Q: What does DFT-PBEsol give for wurtzite-stannite Cu₂CdSiSe₄ (under +6.75% shear between [100] and [001])?
A: The minimum optical phonon frequency ω_min at the Γ point (imaginary modes negative) is 38.10 cm^-1.